DFT results

DFT-PBEsol run on orthorhombic CoPt₂Cu₃ (Pmmm) finished: distance from copper to the furthest atom in its first coordination sphere = 2.712 Å